1. AlB2-type MgB2 (P6/mmm): MS2 elastic constant C33 262 GPa, elastic constant C44 74.6 GPa, elastic constant C66 195 GPa
2. ZrSn2O6 (P42/mnm): DD-r2SCANH with spin-orbit coupling excess of the least direct gap over the band gap by DD-r2SCANH 0.00 eV
3. Ca2MgBiSb (No. 36): r2SCAN and r2SCAN+rVV10 (remark: signs depend on the cell's orientation) ions' part of the Pockels coefficient (r23) 2.21 pm/V, ions' part of the Pockels coefficient (r33) 2.49 pm/V, ions' part of the Pockels coefficient (r13) 2.05 pm/V, ions' part of the Pockels coefficient (r51) -0.34 pm/V, ions' part of the Pockels coefficient (r42) 0.21 pm/V
4. PbCdNiO4 (No. 74): hybrid DFT (HSE06) calculated band gap 1.23 eV